Simulation summary

crystal	symmetry	case	theory	remark	result
Heusler GdAu2In (110)	-	film thickness 4.9 Å	HSE06	doubtful	near-E_F spin polarization 1.14 %
FePt2Au	-	(11-20)-cut slab, thickness ~8 Å, Ag replacing the outermost Au atoms	HSE06	-	work function Φ 4.49 eV
MnF2	Pa-3	-	r²SCAN+U	-	⟨μ_spin(Mn)⟩ including induced moments 5 μ_B
HfCrRuAl	F-43m	-	r2SCAN	-	shear elastic modulus 106 GPa; Young's modulus 263 GPa; Poisson coefficient 0.24; ρ 9.62 g cm⁻³; bulk modulus of elasticity 169 GPa; universal elastic anisotropy index 0.15
Sr2PtAu	P21/m	-	r2SCAN	-	stiffness coefficient c11 81.1 GPa; stiffness coefficient c12 41.1 GPa; stiffness coefficient c13 31.5 GPa; stiffness coefficient c22 79.6 GPa; stiffness coefficient c23 40.0 GPa; stiffness coefficient c33 71.0 GPa
Ba3(BO3)As	P6_3/mmc	-	r2SCAN	-	Pugh's ratio B/G 1.65; longitudinal wave velocity 4.25 km s⁻¹; sound velocity v_T (shear mode) 2.46 km s⁻¹; mean sound speed 2.73 km s⁻¹; characteristic Debye temperature Θ 285 K; minimum lattice thermal conductivity 0.63 W m⁻¹ K⁻¹
RbMgUTe3	P2_1/m	-	r²SCAN+rVV10	-	b-axis hole effective mass 0.60 m0
TlEu2S3	P-3m1	151Eu Mössbauer spectrum	r²SCAN+rVV10	-	isomeric shift of Eu referred to EuF3 -5.5 mm/s
La6Sb4O12Se3	Fd-3m	-	r2SCAN	-	shear elastic modulus 35.5 GPa; Young's modulus 94.1 GPa; Poisson coefficient 0.32; ρ 6.26 g cm⁻³; bulk modulus of elasticity 89.2 GPa; universal elastic anisotropy index 0.01
HgH2F5	P1	-	r²SCAN+rVV10 shifted to the HSE06 gap	-	calculated absorption onset relative to the band gap 0.06 eV; optical absorption edge at 10 μm⁻¹ (direct transitions only) 2.33 eV; coefficient of direct absorption for 589 nm light 0.00 per μm; ideal PCE at 0.5 μm absorber thickness (direct transitions only) 6.2 %
HfNiCuSi2	I-4m2	-	r2SCAN	-	cell volume per atom 13.6 Å3/atom
C2/c CaAl4O7(110) on C2/m Y2Si2O7(110)	-	-	r²SCAN+rVV10	-	work of separation (WoS) 1.71 J/m2; minimum atom–atom distance between film and substrate 1.77 Å; interfacial dipole shift -0.32 eV
CsTaB2O6	Pmn2_1	substitutional F impurity at the O site, on the 2a site, fractional coordinates 0, 0.04, 0.38	r²SCAN with HSE06 band edges	further charges may be stable	unpaired-electron count n_unp at a net charge of +1 0.00; unpaired-electron count n_unp at a net charge of 0 1
C14H14Cl2N4Zn	P2_1	-	r²SCAN+rVV10	-	mean Bader charge on zinc atoms 1.21 e; mean Bader charge on carbon atoms 0.16 e; mean Bader charge on nitrogen atoms -0.84 e; mean Bader charge on hydrogen atoms 0.09 e; mean Bader charge on chlorine atoms -0.70 e
Mn5Pd4Pt	Pmmm	-	r2SCAN	-	density of states at the Fermi energy including spin-orbit interaction 0.11 per eV per atom
Hf3Ni6P5	Pmmn	-	r2SCAN	-	Fermi-level density of states 0.39 per eV per atom